DFT results

Sc2Fe5CoB2 (space group P4/mbm); r2SCAN meta-GGA; number of electrons in occupied 2p states per B atom: 2.8; band center ε_2p − E_F of occupied B states: -3.81 eV
Ca2LaIr (space group Pnma); r2SCAN meta-GGA; number of electrons in occupied 5d states per La atom: 2.5; band center ε_5d − E_F of occupied La states: -1.89 eV; number of electrons in occupied 4f states per La atom: 0.2; band center ε_4f − E_F of occupied La states: -2.07 eV; number of electrons in occupied 5d states per Ir atom: 8.4; band center ε_5d − E_F of occupied Ir states: -2.47 eV
CaIrSn (space group P4/nmm); r2SCAN+rVV10; number of electrons in occupied 5d states per Ir atom: 8.3; band center ε_5d − E_F of occupied Ir states: -2.80 eV; number of electrons in occupied 5s states per Sn atom: 1.5; band center ε_5s − E_F of occupied Sn states: -7.99 eV; number of electrons in occupied 5p states per Sn atom: 3.3; band center ε_5p − E_F of occupied Sn states: -3.12 eV
Nb3GaC2 (space group P63/mmc); r2SCAN meta-GGA; number of electrons in occupied 4d states per Nb atom: 4.0; band center ε_4d − E_F of occupied Nb states: -3.64 eV; number of electrons in occupied 4s states per Ga atom: 1.1; band center ε_4s − E_F of occupied Ga states: -6.50 eV; number of electrons in occupied 4p states per Ga atom: 2.1; band center ε_4p − E_F of occupied Ga states: -3.07 eV
Y5Ni2As (space group I4/mcm); r2SCAN meta-GGA; number of electrons in occupied 4p states per As atom: 4.0; band center ε_4p − E_F of occupied As states: -3.26 eV
RbPO3 (space group P21/c); r2SCAN meta-GGA; number of electrons in occupied 4p states per Rb atom: 6.0; mean energy of the filled rubidium 4p states measured from the valence band edge: -7.96 eV; number of electrons in occupied 3p states per P atom: 1.2; mean energy of the filled phosphorus 3p states measured from the valence band edge: -5.14 eV; number of electrons in occupied 2p states per O atom: 5.0; mean energy of the filled oxygen 2p states measured from the valence band edge: -2.42 eV
Pd3AgTe (space group P21/m); r2SCAN meta-GGA; number of electrons in occupied 5p states per Te atom: 4.0; band center ε_5p − E_F of occupied Te states: -4.98 eV
Ba4LaBi3O12 (space group Im-3m); r2SCAN meta-GGA; number of electrons in occupied 5p states per Ba atom: 5.9; band center ε_5p − E_F of occupied Ba states: -12.97 eV; number of electrons in occupied 5d states per La atom: 1.4; band center ε_5d − E_F of occupied La states: -3.91 eV; number of electrons in occupied 4f states per La atom: 0.3; band center ε_4f − E_F of occupied La states: -2.94 eV
La4AsSeS2 (space group P2/m); r2SCAN+rVV10; number of electrons in occupied 5d states per La atom: 2.0; number of electrons in occupied 4f states per La atom: 0.2; band center ε_4f − E_F of occupied La states: -2.40 eV; number of electrons in occupied 4s states per As atom: 1.4; band center ε_4s − E_F of occupied As states: -10.62 eV; number of electrons in occupied 4p states per As atom: 3.7
Tl2SnTeSe5 (space group Cmc21); r2SCAN+rVV10; number of electrons in occupied 5s states per Te atom: 1.9; mean energy of the filled tellurium 5s states measured from the valence band edge: -12.02 eV; number of electrons in occupied 5p states per Te atom: 3.3; number of electrons in occupied 4p states per Se atom: 4.4; mean energy of the filled selenium 4p states measured from the valence band edge: -2.71 eV
LaRhIrP2 (space group P4/nmm); r2SCAN meta-GGA; number of electrons in occupied 5d states per Ir atom: 7.9; band center ε_5d − E_F of occupied Ir states: -3.73 eV; number of electrons in occupied 3p states per P atom: 3.5; band center ε_3p − E_F of occupied P states: -4.71 eV
PdPt2Bi4 (space group C2/m); r2SCAN+rVV10; number of electrons in occupied 6p states per Bi atom: 3.1; band center ε_6p − E_F of occupied Bi states: -3.32 eV
PbMnI4 (space group C2/m); r2SCAN+U+rVV10; number of electrons in occupied 6s states per Pb atom: 2.0; mean energy of the filled lead 6s states measured from the valence band edge: -7.04 eV; number of electrons in occupied 6p states per Pb atom: 1.6; number of electrons in occupied 3d states per Mn atom: 5.2; mean energy of the filled manganese 3d states measured from the valence band edge: -4.10 eV; number of electrons in occupied 5p states per I atom: 5.4
Hg4Te3Se (space group Pmn21); r2SCAN+rVV10; number of electrons in occupied 4p states per Se atom: 5.0; band center ε_4p − E_F of occupied Se states: -2.83 eV
La2Ni4InSb3 (space group P-4m2); r2SCAN meta-GGA; number of electrons in occupied 5d states per La atom: 2.3; band center ε_5d − E_F of occupied La states: -2.55 eV; number of electrons in occupied 4f states per La atom: 0.2; band center ε_4f − E_F of occupied La states: -1.72 eV; number of electrons in occupied 3d states per Ni atom: 9.0; band center ε_3d − E_F of occupied Ni states: -1.78 eV
NiInHfTe3 (space group P21/m); r2SCAN+rVV10; number of electrons in occupied 3d states per Ni atom: 8.9; band center ε_3d − E_F of occupied Ni states: -1.59 eV; number of electrons in occupied 5s states per In atom: 1.8; band center ε_5s − E_F of occupied In states: -3.94 eV; number of electrons in occupied 5p states per In atom: 1.2; number of electrons in occupied 5d states per Hf atom: 3.0
CaBi (space group P4/mmm); r2SCAN+rVV10; number of electrons in occupied 6s states per Bi atom: 1.9; band center ε_6s − E_F of occupied Bi states: -10.92 eV; number of electrons in occupied 6p states per Bi atom: 4.3; band center ε_6p − E_F of occupied Bi states: -2.45 eV
Tl2NpO2Cl4 (space group C2/m); r2SCAN+U; number of electrons in occupied 6s states per Tl atom: 1.9; mean energy of the filled thallium 6s states measured from the valence band edge: -2.65 eV; number of electrons in occupied 6p states per Tl atom: 0.5; mean energy of the filled thallium 6p states measured from the valence band edge: -1.99 eV; number of electrons in occupied 6d states per Np atom: 1.8; mean energy of the filled neptunium 6d states measured from the valence band edge: -3.16 eV
Li2ScPuSe4 (space group P2/m); r2SCAN meta-GGA; number of electrons in occupied 3d states per Sc atom: 1.6; number of electrons in occupied 6d states per Pu atom: 2.2; number of electrons in occupied 5f states per Pu atom: 5.3; mean energy of the filled plutonium 5f states measured from the valence band edge: -0.90 eV; number of electrons in occupied 4p states per Se atom: 4.8; mean energy of the filled selenium 4p states measured from the valence band edge: -2.94 eV
Rb7GdFe6O2(PO4)8 (space group P-1); r2SCAN+U; number of electrons in occupied 3d states per Fe atom: 5.6; mean energy of the filled iron 3d states measured from the valence band edge: -5.64 eV; number of electrons in occupied 3p states per P atom: 1.0; mean energy of the filled phosphorus 3p states measured from the valence band edge: -5.25 eV; number of electrons in occupied 2p states per O atom: 5.1; mean energy of the filled oxygen 2p states measured from the valence band edge: -2.98 eV
C5H4OS3 (space group P21/c); r2SCAN+rVV10; number of electrons in occupied 3p states per S atom: 3.8; mean energy of the filled sulfur 3p states measured from the valence band edge: -3.92 eV
VF3·3H2O (space group R3m); r2SCAN+U+rVV10; number of electrons in occupied 2p states per F atom: 5.6; mean energy of the filled fluorine 2p states measured from the valence band edge: -4.27 eV
Ga3Ge (space group Pm-3m); r2SCAN meta-GGA; number of electrons in occupied 4p states per Ge atom: 2.4; band center ε_4p − E_F of occupied Ge states: -3.84 eV
LuBiO4 (space group P21/c); r2SCAN meta-GGA; number of electrons in occupied 6p states per Bi atom: 1.1; mean energy of the filled bismuth 6p states measured from the valence band edge: -4.02 eV; number of electrons in occupied 2p states per O atom: 4.9; mean energy of the filled oxygen 2p states measured from the valence band edge: -1.98 eV